First-principles data

Crystal	Space group	Functional	Result
Sn₄AuNi	P4/mmm, #123	r2SCAN	unit cell volume (6 atoms) 136.1 Å³
Pt3Ni3Sb2	P-4m2	PET-OMat-S (machine-learned potential)	unit cell volume 121.1 Å³; number of atoms in the cell 8
YBiO4	P21/c	r2SCANh	unit cell volume 319.0 Å³; number of formula units Z 4
CoIr2PdGe4	Pm	SevenNet-l3i5 (machine-learned potential)	volume of the unit cell (Z = 1) 123.7 Å³; volume per atom 15.47 Å³
SrN	C2/m, #12	CHGNet 0.3.0 (machine-learned potential)	volume of the unit cell 361.7 Å³; number of atoms in the cell 16
ZrThBa₂O₆	P2₁/c, #14	r2SCAN	volume of the conventional unit cell (Z = 2) 331.0 Å³; volume per atom 16.55 Å³
Ba₄Na₅K₃O₈	P3̄m1, #164	r2SCAN+rVV10	unit cell volume 736.4 Å³; number of formula units Z 2; volume per atom 18.41 Å³
Li₇N₂Cl	R3m, #160	r2SCANh	conventional cell volume (hexagonal axes) 337.5 Å³; number of atoms in the cell 30
WSnO₅	Amm2, #38	SevenNet-0 (machine-learned potential)	unit cell volume (14 atoms) 204.7 Å³
Cu₄Y₃Si₂	C2/m, #12	r2SCAN	unit-cell volume (18 atoms) 332.3 Å³; volume per atom 18.46 Å³
UPt2GaSi	P4/nmm	r2SCAN	unit cell volume (10 atoms) 180.0 Å³
Ga₂Al₃N₃As₂	C2, #5	HSE06	conventional cell volume 294.1 Å³; number of formula units Z 2
Sn₃AlY₁₂	P4/mmm, #123	PBEsol	unit cell volume (16 atoms) 426.4 Å³
ZrAlTe	P4/nmm, #129	r2SCAN+rVV10	volume of the conventional unit cell (Z = 2) 133.4 Å³
NbTi₃O₈	C2/m, #12	r2SCAN+U	unit-cell volume (Z = 4) 523.2 Å³
Ga₃PtLa	I4mm, #107	r2SCAN	volume of the conventional unit cell 200.5 Å³; number of atoms in the cell 10
Zr₃STe₅	P3m1, #156	vdW-DF3-opt2	volume of the conventional unit cell 258.0 Å³; number of atoms in the cell 9
WZnBa₂O₆	Fm3̄m, #225	r2SCAN	unit cell volume 537.2 Å³; number of formula units Z 4
wurtzite-stannite SnZnCu₂S₄	-	PBEsol	conventional cell volume (Z = 2) 310.9 Å³
Pt₅Ir	C2/m, #12	HSE06	unit cell volume 179.4 Å³; number of atoms in the cell 12; volume per atom 14.95 Å³
TlLiC	F4̄3m, #216	PBEsol	unit cell volume (Z = 4) 168.2 Å³
Ga₃In₂N₅	R3m, #160	HSE06	cell volume V (hexagonal axes) 389.2 Å³; number of formula units Z 3
antiperovskite La3InN	Pm-3m	PET-OMAD-S (machine-learned potential)	volume of the unit cell 132.3 Å³; number of atoms in the cell 5
Cu₂BaSb₂	P4/nmm, #129	r2SCAN	conventional cell volume (10 atoms) 236.2 Å³; volume per atom 23.62 Å³
zinc-blende InAs	-	r2SCAN+rVV10	volume of the unit cell 225.2 Å³; number of formula units Z 4
Nd2Zr2O7	Fd-3m	r2SCAN	unit cell volume 1227 Å³; number of atoms in the cell 88
ordered Cd₀.₂₅Zn₀.₇₅Se₀.₅Te₀.₅	P3m1, #156	LDA	volume of the unit cell 207.6 Å³; number of atoms in the cell 8
NiS	P42/mmc	PET-OMat-S (machine-learned potential)	unit cell volume (4 atoms) 63.35 Å³
Y3ZnIn3	C2/m	r2SCAN	cell volume V (28 atoms) 721.8 Å³
ordered Cs₀.₅Rb₁.₅PdTe₂	C2, #5	r2SCAN	unit cell volume 730.4 Å³; number of atoms in the cell 20
ZrCdY₂O₆	P2₁/c, #14	PBE	cell volume V 282.8 Å³; number of atoms in the cell 20
LiNbO3-type SnMgO₃	-	HSE06	volume of the unit cell (hexagonal axes, Z = 6) 332.1 Å³; volume per atom 11.07 Å³